{"compound": "Zn7MgS5Se3", "space_group": "No. 156", "method": "PBEsol", "unit cell volume [Å³]": 332.8, "number of formula units Z": 1}
{"compound": "YSbO4", "space_group": "No. 14", "method": "MACE-MPA-0 (machine-learned potential)", "unit cell volume (12 atoms) [Å³]": 161.8}
{"compound": "NiKAsO4", "space_group": "No. 148", "method": "PBE+U", "unit cell volume (hexagonal axes) [Å³]": 643.0, "number of atoms in the cell": 42}
{"compound": "hexagonal La2O3", "method": "r2SCAN", "unit cell volume (Z = 1) [Å³]": 82.15}
{"compound": "Ni3Pt", "space_group": "No. 194", "method": "EAM (force field)", "unit cell volume (Z = 2) [Å³]": 91.41, "volume per atom [Å³]": 11.43}
{"compound": "Al6Fe2Mn4Ho", "space_group": "No. 71", "method": "PBE", "unit cell volume [Å³]": 373.1, "number of atoms in the cell": 26}
{"compound": "BP", "space_group": "P63/mmc", "method": "LDA", "unit cell volume [Å³]": 61.23, "number of formula units Z": 2, "volume per atom [Å³]": 15.31}
{"compound": "SnAgNaBr4", "space_group": "No. 74", "method": "r2SCAN+rVV10", "unit cell volume (28 atoms) [Å³]": 862.7}
{"compound": "PtZr2S4Se2", "space_group": "No. 156", "method": "vdW-DF3-opt1", "unit cell volume [Å³]": 195.5, "number of atoms in the cell": 9}
{"compound": "Al3Ir2Fe", "space_group": "No. 123", "method": "PBEsol", "unit cell volume [Å³]": 76.26, "number of formula units Z": 1}
{"compound": "LaAgZnGa2", "space_group": "I-4m2", "method": "HSE06", "unit cell volume [Å³]": 206.1, "number of atoms in the cell": 10}
{"compound": "Mg2Cd3TeS4", "space_group": "Cmc21", "method": "r2SCAN", "unit cell volume [Å³]": 1035, "number of atoms in the cell": 40}
{"compound": "D03 Mg3La", "method": "PBEsol", "unit cell volume (Z = 4) [Å³]": 409.4, "volume per atom [Å³]": 25.59}
{"compound": "Hf2S3Se", "space_group": "No. 8", "method": "r2SCAN+D3(BJ)+SOC", "unit cell volume [Å³]": 277.3, "number of formula units Z": 2, "volume per atom [Å³]": 23.11}
{"compound": "CdSb2H4F16", "space_group": "No. 2", "method": "r2SCAN+rVV10", "unit cell volume (Z = 1) [Å³]": 276.2}
{"compound": "Sr2MgReO6", "space_group": "I4/m", "method": "PBEsol", "unit cell volume [Å³]": 244.1, "number of formula units Z": 2, "volume per atom [Å³]": 12.20}